According to r²SCAN, a (100)-oriented Pb2HgUO8 surface [#47] has a surface energy per unit area of 0.6 J m-2. At the r²SCAN level, a (0001)-oriented Ba4ZrIr2O12 surface [#166] shows a surface energy per unit area of 0.5 J m-2. According to r²SCAN, a (110)-oriented BaNb5O8 surface [#83] (terminated by O (out of NbO2), with NbO (out of NbO2), NbO2 and BaNb beneath) has a surface energy per unit area of 1.3 J m-2. According to r2SCAN+rVV10, the (01-18) surface of Sr3V2O8 [R-3m] has a surface energy per unit area of 1.0 J m-2. According to r²SCAN, the (203) surface of HfNb6Mo2 [C2/m] has a surface energy per unit area of 2.4 J m-2. At the r²SCAN level, the (01-12) surface of Bi2MgSnO6 [R3] shows a surface energy per unit area of 0.8 J m-2. According to r²SCAN, a (201)-oriented Nb2VC2 surface [#12] has a surface energy per unit area of 2.4 J m-2. According to r²SCAN, the (001) surface of Pd7Cu4In [P-1] (13.2 Å film) has a surface energy per unit area of 1.5 J m-2. According to r²SCAN, the (011) surface of La3Ni [Pnma] has a surface energy per unit area of 0.8 J m-2. At the r2SCAN+rVV10 level, the (10-10) surface of WSe2 [P63mc] shows a surface energy per unit area of 1.6 J m-2. At the r²SCAN level, a (210)-oriented spinel MnSc2S4 surface shows a surface energy per unit area of 0.8 J m-2. According to r2SCAN+rVV10, a (100)-oriented CdGa2SnAs4 surface [#121] has a surface energy per unit area of 0.8 J m-2. According to r²SCAN, the (10-1) surface of CsYMo2O8 [P2/c] (ending in half a plane of O over O) has a surface energy per unit area of 0.4 J m-2. According to r2SCAN+rVV10, a (011)-oriented trifluoromethyl iodide surface [#64] has a surface energy per unit area of 0.1 J m-2. At the r2SCAN+rVV10 level, a (21-31)-oriented thallium arsenic selenide surface [#160] shows a surface energy per unit area of 0.4 J m-2. At the r²SCAN level, a (10-17)-oriented ScZrC2 surface [#166] shows a surface energy per unit area of 1.8 J m-2.